Computed values

| Formula | Symmetry | Case | Functional | Remark | Result |
|---|---|---|---|---|---|
| tetragonal HfZr2Zn2 | P4/mbm | - | DFT (r2SCAN) | - | bandgap calculated with spin–orbit coupling (SOC) 0.00 eV |
| La4NiSn | P21/m | - | DFT (r2SCAN) | - | bandgap calculated with spin–orbit coupling (SOC) 0.00 eV |
| Sr5Ca2Sn3N2 | Cmmm | - | DFT (r2SCAN) | - | bandgap calculated with spin–orbit coupling (SOC) 0.00 eV |
| Nd3Cu4Sn4 | Immm | - | DFT (r2SCAN) | 4f levels left out | bandgap calculated with spin–orbit coupling (SOC) 0.00 eV |
| orthorhombic WCoP | Pnma | - | DFT (r2SCAN) | - | bandgap calculated with spin–orbit coupling (SOC) 0.00 eV |
| Ba6PS2I3 | C2/m | - | hybrid DFT (HSE06) | - | bandgap calculated with spin–orbit coupling (SOC) 0.00 eV |
| tetragonal ScHfFeNi | P4mm | - | DFT (r2SCAN) | - | bandgap calculated with spin–orbit coupling (SOC) 0.00 eV |
| hexagonal Hf2BSb | P6_3/mmc | - | DFT (r2SCAN) | - | bandgap calculated with spin–orbit coupling (SOC) 0.00 eV |
| monoclinic SrMg3Au | P2_1/m | - | DFT (r2SCAN) | - | bandgap calculated with spin–orbit coupling (SOC) 0.00 eV |
| tetragonal RbCdInBi2 | I-4m2 | - | r2SCAN+rVV10 | - | bandgap calculated with spin–orbit coupling (SOC) 0.00 eV |
| monoclinic AuTe2Br | Cm | - | hybrid DFT (HSE06) | - | bandgap calculated with spin–orbit coupling (SOC) 0.00 eV |
| Sn3TeS2 | Immm | - | hybrid DFT (HSE06) | - | bandgap calculated with spin–orbit coupling (SOC) 0.10 eV |
| tetragonal BaIrN | P4_2/mmc | - | DFT (r2SCAN) | - | bandgap calculated with spin–orbit coupling (SOC) 0.00 eV |
| rhombohedral AgHf4S8 | R-3m | - | DFT (r2SCAN) | - | bandgap calculated with spin–orbit coupling (SOC) 0.00 eV |
| Ca3Ni4Sn2 | C2/m | - | DFT (r2SCAN) | - | bandgap calculated with spin–orbit coupling (SOC) 0.00 eV |
| tetragonal La4CoSn2 | I4/mmm | - | DFT (r2SCAN) | - | bandgap calculated with spin–orbit coupling (SOC) 0.00 eV |
| La8PtGa2 | C2/m | - | DFT (r2SCAN) | - | bandgap calculated with spin–orbit coupling (SOC) 0.00 eV |
| monoclinic Y6ZnTe5 | C2/m | - | hybrid DFT (HSE06) | - | bandgap calculated with spin–orbit coupling (SOC) 0.00 eV |
| tetragonal RhSb2O6 | P4_2/mnm | - | hybrid DFT (HSE06) | - | bandgap calculated with spin–orbit coupling (SOC) 0.00 eV |
| orthorhombic Sr3Sb2O | Cmcm | - | r2SCAN+rVV10 | - | bandgap calculated with spin–orbit coupling (SOC) 0.00 eV |
| MoTe0.733Se1.267 | P6_3/mmc | configurationally random alloy | hybrid DFT (HSE06) | - | bandgap calculated with spin–orbit coupling (SOC) 1.32 eV; calculated minimum direct energy gap 1.74 eV; calculated Eg bowing factor -0.04 eV |
| hexagonal CaAu2 | P6_3/mmc | - | DFT (r2SCAN) | - | bandgap calculated with spin–orbit coupling (SOC) 0.00 eV |
| hexagonal Zr4C2BiSb | P-6m2 | - | DFT (r2SCAN) | - | bandgap calculated with spin–orbit coupling (SOC) 0.00 eV |
| hexagonal ZnGa4Sn | P6/mmm | - | DFT (r2SCAN) | - | bandgap calculated with spin–orbit coupling (SOC) 0.00 eV |
| HgTi2Se4 | C2/m | - | hybrid DFT (HSE06) | - | bandgap calculated with spin–orbit coupling (SOC) 0.00 eV |
| rhombohedral Sb8Se9 | R-3m | - | r2SCAN+rVV10 | - | bandgap calculated with spin–orbit coupling (SOC) 0.00 eV |
| orthorhombic Nb4Au | Fmmm | - | DFT (r2SCAN) | - | bandgap calculated with spin–orbit coupling (SOC) 0.00 eV |
| cubic Ti4Ru7Sb6 | Im-3m | - | DFT (r2SCAN) | - | bandgap calculated with spin–orbit coupling (SOC) 0.00 eV |
| triclinic Lu17Al15O48 | P-1 | - | hybrid DFT (HSE06) | - | bandgap calculated with spin–orbit coupling (SOC) 7.40 eV |
| monoclinic NaAg2OsCl8 | P2/m | - | r2SCAN+rVV10 | - | bandgap calculated with spin–orbit coupling (SOC) 0.00 eV |
| Sn5SbSe4 | I4/m | - | r2SCAN+rVV10 | - | bandgap calculated with spin–orbit coupling (SOC) 0.00 eV |
| tetragonal YSnGe2 | P4/mmm | - | DFT (r2SCAN) | - | bandgap calculated with spin–orbit coupling (SOC) 0.00 eV |